Computed values

* Ba4Zn4Al (P42/n): r²SCAN plasma frequency 2.31 eV, rms Fermi velocity 2.78 ×10⁵ m/s, resistivity times mean free path 27.3 ×10⁻¹⁶ Ω m², lowest plasma frequency 1.99 eV, highest plasma frequency 2.84 eV, resistivity times mean free path along best axis 19.3 ×10⁻¹⁶ Ω m²
* Sr3Cr2HfO9 (No. 5): HSE sizes of the largest moments within atomic spheres (Cr) 1.65 μB
* TbNi4Au (No. 216): r²SCAN interband ε2 (0.5 eV) 61, interband ε2 (0.75 eV) 46, interband ε2 (1 eV) 49, interband ε2 (1.25 eV) 41, interband ε2 (1.5 eV) 39, interband ε2 (2 eV) 25
* Cu6MnTaSe8 (No. 216): r2SCAN+SOC magnetic anisotropy constant 0.0071 MJ/m³, magnetic anisotropy energy 0.016 meV per magnetic atom